First-principles data

| formula | symmetry | case | functional | work function [eV] |
|---|---|---|---|---|
| Sc4RhPd3 | P4/mmm | (110) surface, 11.3 Å film | r²SCAN+SOC | 3.73 |
| Hf2N3Y2 | #12 | (20-1) face | r2SCAN | 3.04 |
| Mo3W2 | #139 | (001) face | r2SCAN | 3.78 |
| CaPd2Si | #62 | (110) face | r2SCAN | 3.64 |
| AlBaFGe | #129 | (101) face, 15.5 Å film | r2SCAN | 2.13 |
| NiSc6Te2 | #189 | (11-20) face, outermost layer Sc, subsurface 2 Sc | r2SCAN | 3.21 |
| Ba2CaO6Ru | #225 | (100) face, outermost layer CaRuO4, subsurface O | r2SCAN | 4.54 |
| Al3Cu2IrY3 | #189 | (0001) face, outermost layer Y3Ir, subsurface Cu2Al3 | r2SCAN | 3.42 |
| Cu3Ni | #65 | (010) face, no spin | RPBE | 4.71 |
| CoMnSn | #63 | (001) face | r2SCAN | 4.77 |
| zircon-type yttrium chromate(V) | - | (101) face, outermost layer Y, subsurface 2 O | r2SCAN | 3.33 |
| Al3Au2Sr | #12 | (010) face, outermost layer Al3Au2Sr, subsurface Al3Au2Sr | r2SCAN | 3.93 |
| L12-ordered AgCu3 | - | (110) face, outermost layer CuAg, subsurface 2 Cu | r2SCAN | 4.34 |
| L12 Co3Ti | - | (110) face, outermost layer TiCo, subsurface 2 Co | r2SCAN | 3.72 |
| BiNi2O10Sr5 | #139 | (103) face, outermost layer O, subsurface Sr | r2SCAN | 4.21 |
| Ti2N | P-31m | (11-20) surface, 10.2 Å film | r²SCAN+D3(BJ) | 3.31 |
| IrNbTaTi | #216 | (110) face, 8.9 Å film | r2SCAN | 4.46 |
| Ir2Ti | #71 | (011) face | r2SCAN | 2.72 |
| BiGaO4 | #13 | (111) face | r2SCAN | 6.44 |
| hafnium indium carbide MAX phase | - | (10-10) face | r2SCAN | 3.89 |
| Rh6Ta7 | #166 | (10-11) face, 13.3 Å film | MVS | 4.25 |
| LaZnAl | C2/m | (001) surface, 10.9 Å film | r2SCAN | 2.65 |
| Cu2Ti3Zr | #99 | (001) face, outermost layer Zr, subsurface Ti | r2SCAN | 4.00 |
| NiP3W2 | #12 | (001) face, outermost layer W, subsurface P | r2SCAN | 3.94 |
| alpha′-Ag3In | #221 | (100) face, outermost layer half a layer of AgIn, subsurface 2 Ag | r2SCAN | 4.04 |
| Zr2AlN | R-3m | (11-20) surface, 6.4 Å film | optPBE-vdW | 3.34 |
| Bi2LaMg2 | #164 | (01-12) face | r²SCAN+rVV10 | 3.63 |
| CoGa8Y2 | #123 | (100) face, outermost layer Y2CoGa3, subsurface 5 Ga | r2SCAN | 3.61 |
| Pt2Ga3 | P-3m1 | (01-11) surface | r2SCAN | 4.47 |
| CGaNb3 | #63 | (010) face | r2SCAN | 4.56 |
| Ir3Se8 | #148 | (10-11) face, outermost layer half a layer of Se, subsurface 2 Se and 2 Ir | r2SCAN | 5.20 |
| NbNiGe | Pnma | (100) surface, 12.5 Å film | LDA | 4.76 |